First-principles data

Ba2 N2 Zn1 [I4/mmm, tetragonal], calculated at 300 K | DFT-r2SCAN | lattice thermal conductivity along the a axis within a single 100 nm grain 2.1 W m⁻¹ K⁻¹ | phonon thermal conductivity in the b direction inside one 100 nm grain 2.1 W m⁻¹ K⁻¹ | phonon thermal conductivity in the c direction inside one 100 nm grain 2.6 W m⁻¹ K⁻¹
Al2 C1 Te1 [I-42d, tetragonal], calculated at 600 K | DFT-r2SCAN | lattice thermal conductivity along the a axis within a single 100 nm grain 5.3 W m⁻¹ K⁻¹ | phonon thermal conductivity in the b direction inside one 100 nm grain 5.3 W m⁻¹ K⁻¹ | phonon thermal conductivity in the c direction inside one 100 nm grain 5.4 W m⁻¹ K⁻¹
magnesium diselenite [Pbcn, orthorhombic], calculated at 300 K | DFT-r2SCAN | lattice thermal conductivity along the a axis within a single 100 nm grain 2.8 W m⁻¹ K⁻¹ | phonon thermal conductivity in the b direction inside one 100 nm grain 1.8 W m⁻¹ K⁻¹ | phonon thermal conductivity in the c direction inside one 100 nm grain 2.3 W m⁻¹ K⁻¹
Ca1 Mg4 S5 [C2/m, monoclinic], calculated at 300 K | DFT-r2SCAN | lattice thermal conductivity along the a axis within a single 100 nm grain 4.4 W m⁻¹ K⁻¹ | phonon thermal conductivity in the b direction inside one 100 nm grain 5.3 W m⁻¹ K⁻¹ | phonon thermal conductivity in the c direction inside one 100 nm grain 4.2 W m⁻¹ K⁻¹
Ca2PtRhO6 [C2/m], at 600 K | DFT-r2SCAN | lattice thermal conductivity along the a axis within a single 100 nm grain 3.4 W m⁻¹ K⁻¹ | phonon thermal conductivity in the b direction inside one 100 nm grain 13 W m⁻¹ K⁻¹ | phonon thermal conductivity in the c direction inside one 100 nm grain 5.1 W m⁻¹ K⁻¹
BaSr3Si2 [Pmc21], at 600 K | DFT-r2SCAN | lattice thermal conductivity along the a axis within a single 100 nm grain 0.56 W m⁻¹ K⁻¹ | phonon thermal conductivity in the b direction inside one 100 nm grain 0.52 W m⁻¹ K⁻¹ | phonon thermal conductivity in the c direction inside one 100 nm grain 0.50 W m⁻¹ K⁻¹
calcium copper arsenate hydroxide [P2$_1$2$_1$2$_1$, orthorhombic], calculated at 600 K | DFT-r2SCAN | lattice thermal conductivity along the a axis within a single 100 nm grain 1.9 W m⁻¹ K⁻¹ | phonon thermal conductivity in the b direction inside one 100 nm grain 1.7 W m⁻¹ K⁻¹ | phonon thermal conductivity in the c direction inside one 100 nm grain 1.2 W m⁻¹ K⁻¹
BaAlGeH [P3m1], at 300 K | DFT-r2SCAN | lattice thermal conductivity along the a axis within a single 100 nm grain 6.1 W m⁻¹ K⁻¹ | phonon thermal conductivity in the b direction inside one 100 nm grain 6.1 W m⁻¹ K⁻¹ | phonon thermal conductivity in the c direction inside one 100 nm grain 4.0 W m⁻¹ K⁻¹
La6RhO12 [R-3], at 300 K | DFT-r2SCAN | lattice thermal conductivity along the a axis within a single 100 nm grain 2.3 W m⁻¹ K⁻¹ | phonon thermal conductivity in the b direction inside one 100 nm grain 2.3 W m⁻¹ K⁻¹ | phonon thermal conductivity in the c direction inside one 100 nm grain 2.6 W m⁻¹ K⁻¹
As1 Ni3 O8 V1 [C2/m, monoclinic], calculated at 300 K | r2SCAN+U | lattice thermal conductivity along the a axis within a single 100 nm grain 5.8 W m⁻¹ K⁻¹ | phonon thermal conductivity in the b direction inside one 100 nm grain 7.4 W m⁻¹ K⁻¹ | phonon thermal conductivity in the c direction inside one 100 nm grain 7.4 W m⁻¹ K⁻¹
strontium yttrium ruthenate [P2$_1$/c, monoclinic], calculated at 300 K | DFT-r2SCAN | lattice thermal conductivity along the a axis within a single 100 nm grain 2.2 W m⁻¹ K⁻¹ | phonon thermal conductivity in the b direction inside one 100 nm grain 2.3 W m⁻¹ K⁻¹ | phonon thermal conductivity in the c direction inside one 100 nm grain 2.4 W m⁻¹ K⁻¹
Cd1 O2 S2 Sr2 Zn1 [P3m1, trigonal], calculated at 300 K | DFT-r2SCAN | lattice thermal conductivity along the a axis within a single 100 nm grain 3.4 W m⁻¹ K⁻¹ | phonon thermal conductivity in the b direction inside one 100 nm grain 3.4 W m⁻¹ K⁻¹ | phonon thermal conductivity in the c direction inside one 100 nm grain 1.6 W m⁻¹ K⁻¹
lithium magnesium germanate [Pmn2$_1$, orthorhombic], calculated at 300 K | DFT-r2SCAN | lattice thermal conductivity along the a axis within a single 100 nm grain 15 W m⁻¹ K⁻¹ | phonon thermal conductivity in the b direction inside one 100 nm grain 6.4 W m⁻¹ K⁻¹ | phonon thermal conductivity in the c direction inside one 100 nm grain 13 W m⁻¹ K⁻¹
bismuth diselenide [C2/m, monoclinic], calculated at 300 K | r2SCAN+rVV10 | lattice thermal conductivity along the a axis within a single 100 nm grain 0.79 W m⁻¹ K⁻¹ | phonon thermal conductivity in the b direction inside one 100 nm grain 1.7 W m⁻¹ K⁻¹ | phonon thermal conductivity in the c direction inside one 100 nm grain 0.89 W m⁻¹ K⁻¹
Ba1 Er2 Ni1 O5 [Immm, orthorhombic], calculated at 300 K | r2SCAN+U | lattice thermal conductivity along the a axis within a single 100 nm grain 3.3 W m⁻¹ K⁻¹ | phonon thermal conductivity in the b direction inside one 100 nm grain 3.0 W m⁻¹ K⁻¹ | phonon thermal conductivity in the c direction inside one 100 nm grain 2.2 W m⁻¹ K⁻¹
Ca2 Mn1 N3 [C2/c, monoclinic], calculated at 600 K | DFT-r2SCAN | lattice thermal conductivity along the a axis within a single 100 nm grain 1.4 W m⁻¹ K⁻¹ | phonon thermal conductivity in the b direction inside one 100 nm grain 1.4 W m⁻¹ K⁻¹ | phonon thermal conductivity in the c direction inside one 100 nm grain 1.5 W m⁻¹ K⁻¹